Computed values

CsCl-type iron monosilicide, +1% biaxial strain parallel to (001) by DFT-HSE06 → density of states within about 0.2 eV of the Fermi level 0.046 states/eV per atom, energy relative to the unstrained cell 4.033 meV/atom, mean in-plane stress, positive in tension 6.364 GPa
VRu3 (space group Pmm2) by TPSS → density of states within about 0.2 eV of the Fermi level 0.982 states/eV per atom, mean Fermi velocity 3.300 10⁵ m/s